First-principles data

Ba2Se3S (P1)
functional: r2SCAN + spin-orbit coupling
remark: The undoped crystal's own electrons and holes change the coefficient by 10 μV/K or more up to 10¹⁹ per cm³ at 900 K, and the second set's often at heavier doping and lower temperature too. Those values, of which some even have their sign reversed, hang on the gap, and on giving electrons and holes the same relaxation time. r2SCAN usually makes a gap too narrow. HSE06 gives these bands a gap of 1.67 eV
intrinsic conductivity normalised by the scattering time τ along the axis of highest σ at 600 K: 0.0024 ×10¹⁸ per Ω m s
intrinsic conductivity normalised by the scattering time τ along the axis of highest σ at 900 K: 0.13 ×10¹⁸ per Ω m s
intrinsic conductivity per relaxation time σ/τ at 600 K along the second most conductive axis: 0.00014 ×10¹⁸ per Ω m s
intrinsic conductivity per relaxation time σ/τ at 900 K along the second most conductive axis: 0.0095 ×10¹⁸ per Ω m s
undoped electrical conductivity normalised by relaxation time τ (third principal axis, 600 K): 2.7e-05 ×10¹⁸ per Ω m s
undoped electrical conductivity normalised by relaxation time τ (third principal axis, 900 K): 0.0013 ×10¹⁸ per Ω m s